Calculated properties

Ag$_2$P$_2$Th [No. 164] (T = 600 K) was studied in r2SCAN meta-GGA, where its cubic-to-harmonic force ratio in percent at classical thermal displacements equals 28, its percentage contribution of four-phonon processes to the scattering of heat-carrying phonons equals 37 and its coherences' conductivity κ$_C$ as a percentage of total lattice thermal conductivity equals 11.